[HSE06 hybrid DFT] rhombohedral AlCrF6 [R-3, #148]: optical permittivity ε_opt = 2.20, refractive index = 1.48, n_max − n_min = 0.008, below-gap reflectance = 0.038, electronic part of the polarisability (αel) = 6.12 Å³ per formula unit
[HSE06 hybrid DFT] orthorhombic MgGaRhO4 [Imma, #74]: optical permittivity ε_opt = 4.39, refractive index = 2.10, n_max − n_min = 0.104, below-gap reflectance = 0.125, electronic part of the polarisability (αel) = 9.26 Å³ per formula unit
[r2SCAN and HSE06] CaAgF5 [P-1] (remark: has imaginary modes): optical permittivity ε_opt = 2.63, lattice contribution to the permittivity ε_latt = 3.69, refractive index = 1.62, n_max − n_min = 0.134, below-gap reflectance = 0.056, electronic part of the polarisability (αel) = 9.54 Å³ per formula unit
[r2SCAN+U and HSE06] rhombohedral YMn3(BO3)4 [R3, #146]: optical permittivity ε_opt = 3.99, lattice contribution to the permittivity ε_latt = 6.13, refractive index = 2.00, n_max − n_min = 0.097, below-gap reflectance = 0.111, electronic part of the polarisability (αel) = 23.6 Å³ per formula unit
[r2SCAN meta-GGA] BaSc2(SeO3)4 [P-1]: optical permittivity ε_opt = 3.34, lattice contribution to the permittivity ε_latt = 9.68, refractive index = 1.83, n_max − n_min = 0.134, below-gap reflectance = 0.085, electronic part of the polarisability (αel) = 31.5 Å³ per formula unit
[r2SCAN+U and HSE06] trigonal LaNiIrO6 [P312, #149]: optical permittivity ε_opt = 6.79, lattice contribution to the permittivity ε_latt = 15.7, refractive index = 2.61, n_max − n_min = 0.522, below-gap reflectance = 0.198, electronic part of the polarisability (αel) = 18.4 Å³ per formula unit
[r2SCAN meta-GGA] laurite (ruthenium disulfide): optical permittivity ε_opt = 14.4, lattice contribution to the permittivity ε_latt = 3.06, refractive index = 3.80, n_max − n_min = 0.000, below-gap reflectance = 0.340, electronic part of the polarisability (αel) = 8.72 Å³ per formula unit
[r2SCAN meta-GGA] SrZrO3 [P4mm]: optical permittivity ε_opt = 4.16, lattice contribution to the permittivity ε_latt = 100, refractive index = 2.04, n_max − n_min = 0.012, below-gap reflectance = 0.117, electronic part of the polarisability (αel) = 8.78 Å³ per formula unit
[HSE06 hybrid DFT] triclinic Pd(AsF6)2 [P-1, #2]: optical permittivity ε_opt = 2.24, refractive index = 1.50, n_max − n_min = 0.097, below-gap reflectance = 0.039, electronic part of the polarisability (αel) = 13.3 Å³ per formula unit
[HSE06 hybrid DFT] trigonal Ca4Bi2O9 [P-3c1, #165]: optical permittivity ε_opt = 3.78, refractive index = 1.94, n_max − n_min = 0.022, below-gap reflectance = 0.103, electronic part of the polarisability (αel) = 24.9 Å³ per formula unit
[r2SCAN meta-GGA] tetragonal potassium magnesium chloride [P4/mbm, #127]: optical permittivity ε_opt = 2.67, lattice contribution to the permittivity ε_latt = 7.57, refractive index = 1.63, n_max − n_min = 0.003, below-gap reflectance = 0.058, electronic part of the polarisability (αel) = 10.3 Å³ per formula unit
[PBEsol+U] monoclinic Ag3IrF7 [Cm, #8]: optical permittivity ε_opt = 5.28, lattice contribution to the permittivity ε_latt = 4.66, refractive index = 2.30, n_max − n_min = 0.314, below-gap reflectance = 0.155, electronic part of the polarisability (αel) = 22.3 Å³ per formula unit
[HSE06 hybrid DFT] TbTaO4 [C2/c]: optical permittivity ε_opt = 4.10, refractive index = 2.02, n_max − n_min = 0.107, below-gap reflectance = 0.115, electronic part of the polarisability (αel) = 9.00 Å³ per formula unit
[HSE06 hybrid DFT] tetragonal CdZnGe2As4 [I-4, #82]: optical permittivity ε_opt = 12.5, refractive index = 3.54, n_max − n_min = 0.075, below-gap reflectance = 0.313, electronic part of the polarisability (αel) = 36.2 Å³ per formula unit
[HSE06 hybrid DFT] triclinic ZnFe(CO3)2 [P-1, #2]: optical permittivity ε_opt = 3.14, refractive index = 1.77, n_max − n_min = 0.223, below-gap reflectance = 0.078, electronic part of the polarisability (αel) = 9.51 Å³ per formula unit
[r2SCAN+U] monoclinic Mg2Ni3O8 [C2/m, #12]: optical permittivity ε_opt = 7.48, lattice contribution to the permittivity ε_latt = 4.15, refractive index = 2.73, n_max − n_min = 0.611, below-gap reflectance = 0.216, electronic part of the polarisability (αel) = 20.4 Å³ per formula unit